When rhombohedral cadmium(II) selenide in No. 160 (-3% strain applied along the [1-100] axis) is calculated with Stillinger-Weber (force field), the energy difference ΔE with respect to the unstrained lattice is 6.493 meV atom⁻¹ and the uniaxial stress σ (positive in tension) is -2.492 GPa.
When a-TiO2-ZrO2 (32 mol% ZrO2, balance TiO2) is calculated with r²SCAN+rVV10 (remark: a learned potential made the glass; this method failed its lab check; its conductivities tend to be low), the vibrational thermal conductivity at 100 K in the Allen–Feldman model is 0.491 W m-1 K-1, the vibrational thermal conductivity at 150 K in the Allen–Feldman model is 0.723 W m-1 K-1, the vibrational thermal conductivity at 200 K in the Allen–Feldman model is 0.892 W m-1 K-1, the vibrational thermal conductivity at 250 K in the Allen–Feldman model is 1.01 W m-1 K-1, the vibrational thermal conductivity at 400 K in the Allen–Feldman model is 1.21 W m-1 K-1 and the vibrational thermal conductivity at 500 K in the Allen–Feldman model is 1.27 W m-1 K-1.
When a tin contact to AlGaAs2(110) is calculated with r²SCAN with HSE06 band edges (remark: this method failed a lab check: a barrier's change between two contacts on one III–V crystal; this method failed a lab check: a barrier's change between two nitrides or other such compounds on Si or Ge), the Schottky barrier to the conduction band is 0.96 eV and the Schottky barrier to the valence band is 0.78 eV.
When rhombohedral Ba3Lu4O9 (10-11) in No. 155 (terminated by 2 O, with Ba beneath, from the bulk band edges) is calculated with r2SCAN meta-GGA, the surface IP is 4.7 eV.
When rhombohedral molybdenum(IV) sulfide (evaluated at temperature T = 600 K) is calculated with r²SCAN+rVV10, the phonon frequency at which cumulative κ_lat reaches 50% of the total is 114 1/cm and the phonon frequency at which cumulative κ_lat reaches 90% of the total is 173 1/cm.
We ran r²SCAN with HSE06 band edges on H in an interstitial position (H_i) in orthorhombic Sc(TeO3)F in No. 52 and found that its number of unpaired electrons (q = +1) is 0.00, its number of unpaired electrons (q = 0) is 1 and its number of unpaired electrons (q = -1) is 0.00.
We ran rVV10 on triclinic AsSBr in No. 2 (under an applied pressure of 2 GPa) and found that its lowest zone-centre optic mode frequency (negative when imaginary) is 58.72 1/cm.
We ran r2SCAN meta-GGA on β-hafnium metal (remark: has imaginary modes) and found that its largest imaginary phonon frequency is -103 1/cm and its upper limit of the phonon spectrum is 132 1/cm.